[r²SCAN+rVV10] Ba₆In₂NF (#225): distance to the convex hull = 0.0 meV atom⁻¹, crystal binding energy relative to isolated atoms = 3.55 eV atom⁻¹, density of states at the Fermi level = 0.59 per eV per atom, band value of the electronic specific heat coefficient = 14.0 mJ/(mol K²), calculated density = 5.30 g/cm^3
[r2SCAN meta-GGA] Sr2Ni5Cu5 (Pmmm): distance to the convex hull = 13 meV atom⁻¹, crystal binding energy relative to isolated atoms = 3.89 eV atom⁻¹, density of states at the Fermi level = 0.47 per eV per atom, band value of the electronic specific heat coefficient = 13.3 mJ/(mol K²), calculated density = 7.41 g/cm^3
[r2SCAN meta-GGA] Zr4PdAu (P4/mmm): distance to the convex hull = 4 meV atom⁻¹, crystal binding energy relative to isolated atoms = 5.52 eV atom⁻¹, density of states at the Fermi level = 0.55 per eV per atom, band value of the electronic specific heat coefficient = 7.80 mJ/(mol K²), calculated density = 8.98 g/cm^3, formation energy with SOC = -0.481 eV atom⁻¹
[r2SCAN meta-GGA] ordered Mg₀.₅Zn₀.₅Pd (#123): distance to the convex hull = 14 meV atom⁻¹, crystal binding energy relative to isolated atoms = 3.50 eV atom⁻¹, density of states at the Fermi level = 0.23 per eV per atom, band value of the electronic specific heat coefficient = 1.08 mJ/(mol K²), calculated density = 8.50 g/cm^3
[r2SCAN meta-GGA] Rh₄SiP (#166): distance to the convex hull = 0.0 meV atom⁻¹, crystal binding energy relative to isolated atoms = 5.78 eV atom⁻¹, density of states at the Fermi level = 0.44 per eV per atom, band value of the electronic specific heat coefficient = 6.18 mJ/(mol K²), calculated density = 9.20 g/cm^3
[r2SCAN meta-GGA] Pd₅ZnAl₂ (#55): distance to the convex hull = 21 meV atom⁻¹, crystal binding energy relative to isolated atoms = 4.39 eV atom⁻¹, density of states at the Fermi level = 0.22 per eV per atom, band value of the electronic specific heat coefficient = 4.08 mJ/(mol K²), calculated density = 9.50 g/cm^3
[r2SCAN meta-GGA] La₂Fe₆Co₆P₇ (#174): distance to the convex hull = 94 meV atom⁻¹, crystal binding energy relative to isolated atoms = 4.77 eV atom⁻¹, density of states at the Fermi level = 0.46 per eV per atom, band value of the electronic specific heat coefficient = 22.7 mJ/(mol K²), calculated density = 7.38 g/cm^3
[r2SCAN meta-GGA] KCu₂SeS (#107): distance to the convex hull = 0.0 meV atom⁻¹, crystal binding energy relative to isolated atoms = 3.50 eV atom⁻¹, density of states at the Fermi level = 0.50 per eV per atom, band value of the electronic specific heat coefficient = 5.90 mJ/(mol K²), calculated density = 4.55 g/cm^3